When TiCuAl3 (space group I4mm) is calculated with PBEsol+DMFT, the electronic heat capacity coefficient is 4.415 mJ/(mol K²).
When Nb2Al (space group I4/mmm) is calculated with PBEsol+DMFT, the electronic heat capacity coefficient is 9.822 mJ/(mol K²).
We ran PBEsol+DMFT on the (11-20) surface of VW2CN2 (space group P-6m2) (5.7 Å film) and found that its electronic heat capacity coefficient is 9.384 mJ/(mol K²).
We ran PBEsol+DMFT on the (10-10) surface of Sc3Ir2Co (space group P-3m1) (3.9 Å film) and found that its electronic heat capacity coefficient is 11.316 mJ/(mol K²).